DFT results

1. Pd₃Cu₂Ag [P4/mmm, No. 123]: r2SCAN absorptive part of the interband relative permittivity at 0.5 eV 22, absorptive part of the interband relative permittivity at 0.75 eV 23, absorptive part of the interband relative permittivity at 1 eV 25, absorptive part of the interband relative permittivity at 1.25 eV 22, absorptive part of the interband relative permittivity at 1.5 eV 20, absorptive part of the interband relative permittivity at 2 eV 16
2. BaCu₂Si [Pmmn, No. 59]: r2SCAN absorptive part of the interband relative permittivity at 3 eV 8.5, absorptive part of the interband relative permittivity at 5 eV 5.8